r2SCAN gives MnCu3Au4 (Pmma, no. 51) a bare plasma frequency ω_pl of 6.33 eV, a root mean square (RMS) electron velocity on the Fermi surface of 9.04 ×10⁵ m/s, a resistivity–mean free path product (ρλ) of 12.3 ×10⁻¹⁶ Ω m², a lowest Drude plasma frequency of 6.16 eV, a ħω_p (max) of 6.44 eV and a ρλ product along the best axis of 11.3 ×10⁻¹⁶ Ω m².
r2SCAN gives RhPtP (F-43m, no. 216) a λ_dip (reflectance) of 630 nm and a minimum reflectance of the dip of 51 %.
PBEsol gives manganese diphosphide (P6/mmm, no. 191) (remark: not the ground state) a theoretical energy gap of 0.00 eV.
r2SCAN gives Y2PdZn3Al4 (P-4m2, no. 115) an Y 4d orbital occupancy per atom of 2.3, a centroid of the occupied Y 4d PDOS (E_F = 0) of -2.08 eV, a Pd 4d orbital occupancy per atom of 9.4, a centroid of the occupied Pd 4d PDOS (E_F = 0) of -3.62 eV, a Zn 3d orbital occupancy per atom of 9.9 and a centroid of the occupied Zn 3d PDOS (E_F = 0) of -7.77 eV.
r²SCAN+rVV10 gives a tetragonal W2B(001)/orthorhombic Sr2Sn(001) junction (remark: this method failed a lab check: work of separation) an interfacial work of separation of 1.92 J/m2.
r²SCAN+rVV10 predicts that C9H17NO3 (P-1, no. 2) has a volume of 7.6 Å³/atom.
HSE06 gives the (110) ordered CuGa0.5Al0.5SeS surface (C2, no. 5) (outermost layer Cu, subsurface S, Cu, Se and Ga, from the bulk band edges) a valence band maximum below the vacuum level of 5.91 eV.
r²SCAN+rVV10 predicts that P-3m1 BaMg2As2(0001) on Fd-3m Si(100), fit 3 has an interfacial work of separation of 1.25 J/m2, a shortest distance across the interface of 2.43 Å and an interface dipole potential step ΔV of -1.52 eV.
HSE06 predicts that Sr4Ce3PuN8 (R-3m, no. 166) has a theoretical energy gap of 1.47 eV.
PBEsol gives TiNiCo4 (F-43m) a lowest q = 0 optical phonon frequency ν_opt (minus sign if imaginary) of 59.29 1/cm.
r2SCAN predicts that Nb2PdSn (P21/m, no. 11) has a shear elastic modulus of 48.2 GPa, a Young's modulus of 130 GPa, a Poisson's ratio of 0.35, a mass density of 9.36 g/cc, a bulk modulus under hydrostatic loading of 140 GPa and a universal anisotropy index A^U of 0.49.
r2SCAN gives La3Cu4P4 (Immm) an elastic modulus c11 of 204 GPa, an elastic modulus c12 of 62.1 GPa, an elastic modulus c13 of 56.1 GPa, an elastic modulus c22 of 159 GPa, an elastic modulus c23 of 87.5 GPa and an elastic modulus c33 of 6.7 GPa.
HISS predicts that TaW3 (P4/mmm, no. 123) has a density of states N(E) averaged over approximately E_F ± 0.2 eV of 0.271 states/eV per atom and an average Fermi velocity of 8.791 10⁵ m/s.
r²SCAN+D3(BJ)-ATM gives Li2TiO3 (Cmmm) a mean electronic dielectric constant ε_∞ of 4.593 and a mean long-wavelength refractive index of 2.143.
r2SCAN predicts that NiRh2Cu (I-4m2, no. 119) has a bare plasma frequency ω_pl of 3.54 eV, a root mean square (RMS) electron velocity on the Fermi surface of 2.20 ×10⁵ m/s, a resistivity–mean free path product (ρλ) of 9.96 ×10⁻¹⁶ Ω m², a lowest Drude plasma frequency of 2.73 eV, a ħω_p (max) of 3.89 eV and a ρλ product along the best axis of 8.89 ×10⁻¹⁶ Ω m².
r²SCAN+rVV10 gives Cs3CuCl4 (Pmn21) a formation energy relative to the convex hull of 104 meV atom⁻¹, an E_coh of 3.29 eV per atom and a mass density of 3.10 g/cc.
r2SCAN gives BaNiIn4 (Cmcm) an In 5p orbital occupancy per atom of 2.2 and a centroid of the occupied In 5p PDOS (E_F = 0) of -2.68 eV.
r2SCAN gives Cu2Sb-type dimanganese antimonide a total magnetic moment per atom of 0.29 μB/atom. When it is measured, the saturation moment per atom is 0.627 μB (0 K, absolute saturation).
r2SCAN gives ordered AlP0.4Sb0.6 (C2, no. 5) an E_f of -0.42 eV per atom.
r²SCAN+rVV10 predicts that B1 thorium monoantimonide has a total magnetic moment per atom of 0.00 μB/atom.
r2SCAN predicts that Ti5Co3 (P4/mmm) has a bare plasma frequency ω_pl of 3.60 eV, a root mean square (RMS) electron velocity on the Fermi surface of 3.35 ×10⁵ m/s, a resistivity–mean free path product (ρλ) of 13.3 ×10⁻¹⁶ Ω m², a lowest Drude plasma frequency of 2.72 eV, a ħω_p (max) of 3.97 eV and a ρλ product along the best axis of 11.0 ×10⁻¹⁶ Ω m².
r²SCAN shifted to the HSE06 gap predicts that CsUBS4 (P21/m) has a theoretical onset–gap separation (E_onset − E_gap) of 0.02 eV, a direct absorption onset at α = 10 μm⁻¹ of 3.38 eV, an absorption coefficient at 589 nm from direct transitions of 0.00 per μm and an ideal PCE at 0.5 μm absorber thickness (direct transitions only) of 18.4 %.
OFR2 gives Pb2MgSeTe2 (I4/mmm, no. 139) a theoretical energy gap of 0.83 eV.
HSE06 gives GeAs4S8 (F-43m, no. 216) an electronic dielectric constant of 9.66, a refractive index n of 3.11, a birefringence Δn of 0.000, a reflectance in the transparent region below the gap of 0.263 and an electronic polarizability α_e of 52.4 Å³ per formula unit.